{"compound": "CsPbBr2I", "space_group": "P4/mmm", "system": "+1.6% biaxial strain parallel to (100), zero out-of-plane strain", "method": "PBEsol", "lowest Γ-point phonon frequency excluding acoustic modes (imaginary reported as negative) [cm⁻¹]": -30.75}
{"compound": "ordered Ge0.5Si0.5C", "space_group": "R3m", "system": "(0001) in-plane biaxial strain of +1%", "method": "PBEsol", "volume [Å^3/atom]": 11.8}
{"compound": "C49 ZrSi2", "observed": "density 4.73 g/cm³ (C49 orthorhombic)", "method": "r2SCAN", "density [g/cm3]": 4.87, "decomposition energy (negative if stable) [meV atom⁻¹]": -4, "cohesive energy per atom [eV atom⁻¹]": 5.67, "DOS at the Fermi level [per eV per atom]": 0.21}
{"compound": "ordered Sc0.25In0.25Al0.5N", "space_group": "P4mm", "method": "PBEsol", "lowest Γ-point phonon frequency excluding acoustic modes (imaginary reported as negative) [cm⁻¹]": 92.73}
{"compound": "LiNO2", "space_group": "Imm2", "method": "HSE06", "calculated bandgap energy [eV]": 4.18}
{"compound": "ordered YNi4Ga0.5Al0.5", "space_group": "Cmmm", "system": "+1% biaxial strain parallel to (010), zero out-of-plane strain", "method": "optB88-vdW", "D(E) averaged from about 0.4 eV below to about 0.4 eV above EF [states/eV per atom]": 0.654}
{"compound": "PbBrCl", "space_group": "Pmn21", "method": "r2SCAN", "ΔHf [eV atom⁻¹]": -1.22}
{"compound": "SrAg2S2", "space_group": "P-3m1", "method": "r2SCAN", "ΔHf [eV atom⁻¹]": -1.06}